Simulation summary

According to r2SCAN+SOC, negative charge carriers (e⁻) in tetragonal BaCu2O2 [I4_1/amd] has a Seebeck coefficient at 600 K and a carrier concentration of 1e+18 cm⁻³ of -469 μV K⁻¹, a Seebeck coefficient at 600 K and a carrier concentration of 1e+19 cm⁻³ of -275 μV K⁻¹ and a Seebeck coefficient at 600 K and a carrier concentration of 1e+20 cm⁻³ of -108 μV K⁻¹.